Calculated properties

Task: estimate the optB86b-vdW result for trigonal MgZnScAlS$_{5}$ [P3m1].
Answer: crystallographic density D$_{x}$ 2.92 g/cm3 and decomposition energy ΔE$_{d}$ (compound minus competing phases) 53 meV/atom

Q: What does r²SCAN+rVV10 give for Ba2FeS4 [P-1]?
A: The crystallographic density D$_{x}$ is 4.09 g/cm3, the decomposition energy ΔE$_{d}$ (compound minus competing phases) is -19 meV/atom and the cohesive energy per atom is 4.77 eV atom⁻¹.

Q: What does r²SCAN+rVV10 give for Ca4LaCu4O8Cl2 [I4/mmm]?
A: The crystallographic density D$_{x}$ is 4.89 g/cm3, the decomposition energy ΔE$_{d}$ (compound minus competing phases) is 46 meV/atom, the cohesive energy per atom is 5.16 eV atom⁻¹ and the electronic density of states at the Fermi level N(E$_{F}$) is 0.11 per eV per atom.

Task: estimate the r²SCAN+rVV10 result for monoclinic Hg$_{2}$Cd$_{2}$ZnTe$_{5}$ [Cm].
Answer: crystallographic density D$_{x}$ 6.64 g/cm3, decomposition energy ΔE$_{d}$ (compound minus competing phases) 8 meV/atom and cohesive energy per atom 2.20 eV atom⁻¹

Task: estimate the r²SCAN result for tetragonal MgHgS$_{2}$ [P-4m2].
Answer: crystallographic density D$_{x}$ 4.95 g/cm3, decomposition energy ΔE$_{d}$ (compound minus competing phases) 37 meV/atom and cohesive energy per atom 2.94 eV atom⁻¹

Task: estimate the r²SCAN result for tetragonal AgIn$_{2}$AsTe$_{2}$ [I-4m2].
Answer: crystallographic density D$_{x}$ 5.76 g/cm3, decomposition energy ΔE$_{d}$ (compound minus competing phases) 11 meV/atom and cohesive energy per atom 2.88 eV atom⁻¹

Q: What does r²SCAN give for amorphous W68Co12Si12Zr8 (remark: a learned potential made the glass)?
A: The mass density ρ$_{m}$ is 15.1 g/cm3.

Q: What does r²SCAN give for cubic ZrZn$_{11}$ [Pm-3m]?
A: The crystallographic density D$_{x}$ is 7.55 g/cm3, the decomposition energy ΔE$_{d}$ (compound minus competing phases) is -3 meV/atom, the cohesive energy per atom is 1.98 eV atom⁻¹ and the electronic density of states at the Fermi level N(E$_{F}$) is 0.17 per eV per atom.